Computed values

K6Li2MnMo6O24·12H2O (R-3m) was studied in r2SCAN+U+rVV10, where its conventional cell volume (hexagonal axes) equals 2513 Å³ and its number of formula units Z equals 3.
Within GGA-PBEsol, ordered Na0.25Li0.75H (Pm-3m) is found to have a conventional cell volume of 77.12 Å³ and a number of atoms in the cell of 8.
zinc-blende gallium monoarsenide was studied in GFN1-xTB (tight binding), where its conventional cell volume (Z = 4) equals 192.8 Å³.
Within HSE, AlTaW4 (Cmmm) is found to have a conventional cell volume of 193.1 Å³ and a number of atoms in the cell of 12.
Within r2SCAN+rVV10, C15H16Cl2N2Pd (P-1) is found to have a conventional cell volume of 744.5 Å³ and a number of atoms in the cell of 72.
Within GGA-PBE, ScAg2 (I4/mmm) is found to have a conventional cell volume of 113.9 Å³ and a number of atoms in the cell of 6.
CsZrSnF7 (P-1) was studied in r²SCAN, where its conventional cell volume (Z = 2) equals 360.8 Å³.
Ga2Al2AsBi3 (P3m1) was studied in r2SCAN+SOC, where its conventional cell volume equals 238.8 Å³ and its number of atoms in the cell equals 8.
CoNi4Cu3 (Cmm2) was studied in PET-OMat-S (machine-learned potential), where its conventional cell volume equals 177.8 Å³ and its number of atoms in the cell equals 16.
Na4Be4AsP3 (I4mm) was studied in GGA-PBEsol, where its conventional cell volume (24 atoms) equals 382.2 Å³.
Within PET-OMat-S (machine-learned potential), Mn6Pd5Ni (Immm) (remark: not the ground state) is found to have a conventional cell volume (24 atoms) of 353.0 Å³ and a volume per atom of 14.71 Å³.
InAlPAs (R3m) was studied in SG4, where its conventional cell volume (hexagonal axes, 12 atoms) equals 287.4 Å³ and its volume per atom equals 23.95 Å³.
ZnSiSb2 (P4/mmm) was studied in GGA-PBE, where its conventional cell volume equals 89.98 Å³ and its number of formula units Z equals 1.
Mg2ZnF6 (P4_2/mnm) was studied in GGA-PBE, where its conventional cell volume equals 209.7 Å³ and its number of formula units Z equals 2.
Within GFN1-xTB (tight binding), InGaPAs (Pmm2) is found to have a conventional cell volume (8 atoms) of 197.5 Å³.
NaCu(SO4)F (C2/c) was studied in r²SCAN, where its conventional cell volume (Z = 4) equals 371.2 Å³ and its volume per atom equals 11.60 Å³.
Y3TiO6 (R3) was studied in r2SCAN+D3(BJ)-ATM, where its conventional cell volume (hexagonal axes) equals 398.5 Å³ and its number of atoms in the cell equals 30.
Co2Ni13 (P-1) was studied in r²SCAN, where its conventional cell volume (15 atoms) equals 157.9 Å³ and its volume per atom equals 10.53 Å³.
Within GGA-PBEsol, Mg2La2Pd (I4/mmm) is found to have a conventional cell volume (10 atoms) of 262.1 Å³.
Within r²SCAN, yttrium sulfofluoride (P-6m2) is found to have a conventional cell volume (3 atoms) of 50.59 Å³ and a volume per atom of 16.86 Å³.
MgBiS2Br (C2/m) was studied in HSE, where its conventional cell volume (20 atoms) equals 481.8 Å³ and its volume per atom equals 24.09 Å³.
Within GGA-PBEsol, RePt3Fe4 (Fmm2) (remark: not the ground state; doubtful) is found to have a conventional cell volume of 412.5 Å³ and a number of atoms in the cell of 32.
Within GGA-PBEsol, Ag3Au3O4 (R-3m) is found to have a conventional cell volume (hexagonal axes) of 480.7 Å³ and a number of formula units Z of 3.
Within PET-OMAD-S (machine-learned potential), MgZn3O4 (P3m1) is found to have a conventional cell volume of 94.69 Å³ and a number of formula units Z of 1.
Pt2CoIn (P4/mmm) was studied in PET-OMat-S (machine-learned potential), where its conventional cell volume equals 62.66 Å³ and its number of atoms in the cell equals 4.
Within r2SCAN+rVV10, lead zirconate titanate 50/50 (R3) is found to have a conventional cell volume (hexagonal axes) of 398.7 Å³, a number of atoms in the cell of 30 and a volume per atom of 13.29 Å³.
Within r²SCAN, Fe2Se3O9 (P63/m) (remark: not the ground state) is found to have a conventional cell volume of 397.3 Å³ and a number of atoms in the cell of 28.
NbAs (I41md) was studied in LDA, where its conventional cell volume equals 134.4 Å³ and its number of atoms in the cell equals 8.
Within r²SCAN, K3RbBeSb2 (R3m) is found to have a conventional cell volume (hexagonal axes, Z = 3) of 875.7 Å³.
Within GGA-PBE, Li2PdO2 (Immm) is found to have a conventional cell volume of 108.6 Å³, a number of atoms in the cell of 10 and a volume per atom of 10.86 Å³.
CaCu2O3 (Pmmn) was studied in GGA-PBEsol, where its conventional cell volume equals 145.3 Å³, its number of formula units Z equals 2 and its volume per atom equals 12.10 Å³.
Within HSE, SrMgSn2O6 (P-31m) is found to have a conventional cell volume of 146.9 Å³ and a number of atoms in the cell of 10.